Ho5S7 (space group C2/m)
functional: DFT-r2SCAN
crystal elongation from the Wulff construction: 1.02
flatness of the equilibrium crystal habit: 1.085
Wulff area ratio A_{hkl}/A_total for the dominant form: 54 %
weighted surface energy γ̄ (Wulff shape): 0.71 J m⁻²
nanoparticle formation energy (size 5 nm): -2.261 eV per atom
sphericity of the equilibrium crystal shape: 0.87

Zr2Ti3Ni2 (space group C2/m)
functional: DFT-r2SCAN
resistivity–mean free path product along the worst axis: 24.2 ×10⁻¹⁶ Ω m²

ordered Hf0.5Zr0.5Se5 (space group Amm2), biaxial ε∥ = -1.2%, (001) plane
functional: optPBE-vdW
elastic strain energy: 2.944 meV atom⁻¹
average in-plane stress (tensile positive): -1.419 GPa

Ca3SrNb2O9 (space group P-3m1)
functional: DFT-HSE06
calculated minimum direct band gap: 4.508 eV

Ga–Ge–Te–S glass (8 at.% Ga, 9 at.% Ge, 36.5 at.% Te and 46.5 at.% S)
functional: a learned potential
density (d): 4.089 g/cc
number density of atoms: 33.453 atoms/nm³
average coordination: 2.435

Sc4ZnGa (space group C2/m)
functional: DFT-r2SCAN
formation energy from the elements: -0.36 eV per atom

Ru2Cu (space group R32)
functional: r2SCAN+D3(BJ)+SOC
cell volume per atom: 12.8 Å³ per atom

C14H16O8S (space group P21)
functional: r2SCAN+rVV10
mh* at 18° from [101]: 2.8 m0
m*h,b: 3.1 m0
mh* at 27° from [10−1]: 13 m0

PS3F (space group Pc)
functional: r2SCAN+rVV10 and r2SCAN
Fröhlich α (electrons): 1.16
electron polaron binding energy Ep: 51 meV
effective mass of the electron polaron: 2.1 m0
Fröhlich electron-phonon coupling parameter for holes: 1.04
binding energy of the hole polaron: 45 meV
polaron mass for holes: 1.8 m0

CaPdPtIn5 (space group Imm2)
functional: DFT-r2SCAN
orbital-resolved DOS at EF for Ca 3d (eV⁻¹ per Ca atom): 0.21
orbital-resolved DOS at EF for Pd 4d (eV⁻¹ per Pd atom): 0.15
orbital-resolved DOS at EF for Pt 5d (eV⁻¹ per Pt atom): 0.19
orbital-resolved DOS at EF for In 5s (eV⁻¹ per In atom): 0.051
orbital-resolved DOS at EF for In 5p (eV⁻¹ per In atom): 0.28

InAlPAs (space group R3m), +1% biaxial strain in the (0001) plane
functional: GFN1-xTB (tight binding)
cell volume per atom: 23.9 Å³ per atom

Mg2RuAl (space group P4mm)
functional: DFT-r2SCAN
real dielectric function ε1(633 nm): -0.93
imaginary part of the dielectric function at 633 nm: 23

Mg4AuSn (space group R-3m)
functional: DFT-r2SCAN
ωp: 5.10 eV
Fermi velocity vF (rms): 7.96 ×10⁵ m/s
ρ0λ product: 16.5 ×10⁻¹⁶ Ω m²
lowest plasma frequency ωp: 5.05 eV
max. plasma freq.: 5.20 eV
ρλ product along the best axis: 15.8 ×10⁻¹⁶ Ω m²

NaMnCl4 (space group C2/c)
functional: r2SCAN+U+rVV10 shifted to the HSE06 gap
index of refraction at 589 nm for light polarized 24° from the c-axis: 1.95
refractive index n at 8° from [010] (λ = 589 nm): 1.99
n (λ = 589 nm, E at 10° to a): 2.14

Bi2GaS4Cl (space group C2/m)
functional: r2SCAN+rVV10
energy above the hull (EAH): 36 meV atom⁻¹
cohesive energy: 3.39 eV per atom
crystal density: 5.99 g/cc
formation energy per atom including spin-orbit coupling: -0.593 eV per atom

Ta4AlC3 MAX phase
functional: DFT (LDA)
isotropic modulus of rigidity: 163 GPa
aggregate Young's modulus: 405 GPa
Poisson's ratio (polycrystalline average): 0.242
elastic constant C11: 492 GPa
elastic constant C12: 144 GPa
elastic constant C13: 159 GPa
experiment: shear modulus = 132 GPa (β, 413 MAX phase), Young's modulus = 324 GPa (β, 413 MAX phase), Poisson's ratio = 0.23 (β)